Calculated properties

In2GaTe3 [P-3m1], +2% biaxial strain in the (0001) plane, other dimensions held
functional: LDA
DOS within ~0.2 eV of EF: 0.413 states/eV per atom

chalcopyrite-type ZnSnSb2(110) slab, top layer Sb, then ZnSn
functional: r2SCAN+rVV10
perpendicular relaxation of the outermost antimony atoms away from the slab's central plane: 0.10 Å